compound & symmetry & system & method & remark & result \\
\hline
tetragonal Ga₃AlP₄ & #121 & phosphorus-on-gallium antisite, site 2a at 0 0 0 & r²SCAN with HSE06 band edges & - & ZPL (e⁻ capture at q = +2) 1.27 eV; structural relaxation energy after a defect of charge +2 captures an electron 0.31 eV; mean phonon energy ħω for electron capture at q = +2 37 meV; lower bound on the Huang–Rhys factor S for electron capture in charge state +2 8.5; classical electron capture barrier for charge state +2 0.73 eV; PL peak position for radiative electron capture by the +2 charge state 0.96 eV \\
monoclinic BaMg₃TiN₄ & #8 & magnesium-on-barium antisite & r²SCAN with HSE06 band edges & - & E_ZPL (hole capture, initial charge -1) 2.89 eV; dFC (hole capture, initial charge state -1) 0.68 eV; average vibrational quantum for hole capture by a center of charge -1 52 meV; lower bound on the Huang–Rhys factor S for hole capture in charge state -1 12.9; luminescence peak if a centre of charge -1 captures a hole radiatively 2.21 eV \\
MgGa4O7 & C2/c & Mg on Ga's site, site 8f at 0.12 0.44 0.71 & r²SCAN with HSE06 band edges & - & ZPL (e⁻ capture at q = 0) 2.81 eV; structural relaxation energy after a defect of charge 0 captures an electron 1.19 eV; mean phonon energy ħω for electron capture at q = 0 58 meV; lower bound on the Huang–Rhys factor S for electron capture in charge state 0 20.6; classical electron capture barrier for charge state 0 0.55 eV; PL peak position for radiative electron capture by the 0 charge state 1.61 eV \\
monoclinic ScAl₇N₈ & #8 & nitrogen-on-aluminum antisite, site 2a at 0.51 0 0.01 & r²SCAN with HSE06 band edges & - & E_ZPL (hole capture, initial charge -1) 2.75 eV; dFC (hole capture, initial charge state -1) 0.80 eV; average vibrational quantum for hole capture by a center of charge -1 90 meV; lower bound on the Huang–Rhys factor S for hole capture in charge state -1 8.9; classical energy barrier for hole capture by multiphonon emission at charge -1 1.19 eV; luminescence peak if a centre of charge -1 captures a hole radiatively 1.95 eV \\
3C-carborundum & - & boron incorporated on the carbon sublattice & HSE & further charges may be stable & ZPL (e⁻ capture at q = 0) 1.51 eV; structural relaxation energy after a defect of charge 0 captures an electron 0.40 eV; mean phonon energy ħω for electron capture at q = 0 89 meV; lower bound on the Huang–Rhys factor S for electron capture in charge state 0 4.5; classical electron capture barrier for charge state 0 0.77 eV; PL peak position for radiative electron capture by the 0 charge state 1.11 eV \\
cubic PtIn₆Ge₂O₉ & #225 & europium incorporated on the indium sublattice & r²SCAN with HSE06 band edges & - & E_ZPL (hole capture, initial charge 0) 1.66 eV; dFC (hole capture, initial charge state 0) 0.41 eV; average vibrational quantum for hole capture by a center of charge 0 53 meV; luminescence peak if a centre of charge 0 captures a hole radiatively 1.25 eV \\
monoclinic lead fluoride sulfate (Pb₂(SO₄)F₂) & #15 & fluorine self-interstitial & r²SCAN with HSE06 band edges & further charges may be stable & ZPL (e⁻ capture at q = 0) 4.12 eV; structural relaxation energy after a defect of charge 0 captures an electron 1.89 eV; mean phonon energy ħω for electron capture at q = 0 73 meV; classical electron capture barrier for charge state 0 0.65 eV; PL peak position for radiative electron capture by the 0 charge state 2.23 eV; emission FWHM at 300 K for electron capture in charge state 0 0.93 eV \\
monoclinic yttrium sesquioxide & - & nitrogen incorporated on the oxygen sublattice, site 2a at 0 0 0 & r²SCAN with HSE06 band edges & further charges may be stable & ZPL (e⁻ capture at q = 0) 3.54 eV \\
tetragonal Li₈N₂Te & #109 & fluorine incorporated on the tellurium sublattice & r²SCAN with HSE06 band edges & - & E_ZPL (hole capture, initial charge 0) 1.71 eV; dFC (hole capture, initial charge state 0) 0.54 eV; average vibrational quantum for hole capture by a center of charge 0 54 meV; lower bound on the Huang–Rhys factor S for hole capture in charge state 0 10.0; classical energy barrier for hole capture by multiphonon emission at charge 0 0.64 eV; luminescence peak if a centre of charge 0 captures a hole radiatively 1.18 eV \\
orthorhombic Mg₃MoN₄ & #31 & vacancy on the magnesium sublattice, site 2a at 0 0.16 0 & r²SCAN with HSE06 band edges & further charges may be stable & ZPL (e⁻ capture at q = -1) 2.78 eV; structural relaxation energy after a defect of charge -1 captures an electron 0.50 eV; mean phonon energy ħω for electron capture at q = -1 72 meV; lower bound on the Huang–Rhys factor S for electron capture in charge state -1 6.9; classical electron capture barrier for charge state -1 2.61 eV; PL peak position for radiative electron capture by the -1 charge state 2.28 eV \\
tetragonal cadmium telluromolybdate (CdMoTeO₆) & #113 & fluorine incorporated on the oxygen sublattice, site 4e at 0.18 0.68 0.43 & r²SCAN+rVV10 with HSE06 band edges & further charges may be stable & E_ZPL (hole capture, initial charge 0) 2.96 eV; dFC (hole capture, initial charge state 0) 1.03 eV; average vibrational quantum for hole capture by a center of charge 0 64 meV; lower bound on the Huang–Rhys factor S for hole capture in charge state 0 16.0; classical energy barrier for hole capture by multiphonon emission at charge 0 0.91 eV; luminescence peak if a centre of charge 0 captures a hole radiatively 1.93 eV \\
orthorhombic Ba₂InSbSe₅ & #36 & tin incorporated on the indium sublattice & r²SCAN+rVV10 with HSE06 band edges & further charges may be stable; By its imaginary polar vibration the perfect crystal would distort at 0 K, and these numbers are for the undistorted form & E_ZPL (hole capture, initial charge -1) 1.06 eV; dFC (hole capture, initial charge state -1) 0.50 eV; average vibrational quantum for hole capture by a center of charge -1 15 meV; lower bound on the Huang–Rhys factor S for hole capture in charge state -1 32.4; classical energy barrier for hole capture by multiphonon emission at charge -1 0.15 eV; luminescence peak if a centre of charge -1 captures a hole radiatively 0.55 eV \\
monoclinic lithium tetrafluoroaurate (LiAuF₄) & #15 & vacancy on the fluorine sublattice, site 8f at 0.13 0.34 0.18 & r²SCAN with HSE06 band edges & - & ZPL (e⁻ capture at q = +1) 2.49 eV; classical electron capture barrier for charge state +1 0.21 eV \\
monoclinic In₃AsP₂ & #9 & vacancy on the arsenic sublattice & r²SCAN+rVV10 with HSE06 band edges & further charges may be stable & E_ZPL (hole capture, initial charge -1) 0.64 eV; dFC (hole capture, initial charge state -1) 0.26 eV; average vibrational quantum for hole capture by a center of charge -1 12 meV; lower bound on the Huang–Rhys factor S for hole capture in charge state -1 20.9; classical energy barrier for hole capture by multiphonon emission at charge -1 0.14 eV; luminescence peak if a centre of charge -1 captures a hole radiatively 0.38 eV \\
SrCa8As6 & R-3 & As vacancy & r²SCAN+rVV10 with HSE06 band edges & further charges may be stable & ZPL (e⁻ capture at q = +2) 1.39 eV; structural relaxation energy after a defect of charge +2 captures an electron 0.29 eV; mean phonon energy ħω for electron capture at q = +2 22 meV; lower bound on the Huang–Rhys factor S for electron capture in charge state +2 13.2; classical electron capture barrier for charge state +2 1.05 eV; PL peak position for radiative electron capture by the +2 charge state 1.10 eV \\
anhydrite (anhydrous calcium sulfate) & #63 & magnesium incorporated on the calcium sublattice & r²SCAN with HSE06 band edges & - & ZPL (e⁻ capture at q = +1) 7.05 eV; structural relaxation energy after a defect of charge +1 captures an electron 1.30 eV; mean phonon energy ħω for electron capture at q = +1 86 meV; lower bound on the Huang–Rhys factor S for electron capture in charge state +1 15.2; classical electron capture barrier for charge state +1 6.35 eV; PL peak position for radiative electron capture by the +1 charge state 5.75 eV \\